Q: What does Boltzmann transport at a constant relaxation time (r2SCAN's bands fitted to HSE06's, with spin-orbit coupling) give for trigonal Se3S in P3121 (temperature: 600, bands: hse06, doping: 19)?
A: The CRTA Seebeck coefficient α at n_h = 10¹⁹ cm⁻³ and T = 600 K is 470 μV K⁻¹, the hole conductivity effective mass at 600 K and a carrier concentration of 10¹⁹ cm⁻³ is 0.60 m0, the N_v*K* for 10¹⁹ holes/cm³ at T = 600 K is 5.8, the p-type power factor maximised over carrier concentration at 600 K for a 10 fs scattering time is 42.9 μW/(cm K²), the peak thermoelectric power factor (PF) for holes along the most favourable axis at 600 K with a constant relaxation time of 10 fs is 59.2 μW/(cm K²) and the ratio of the maximum p-type power factor along the best axis to the worst-axis power factor at the same carrier concentration and 600 K is 1.7.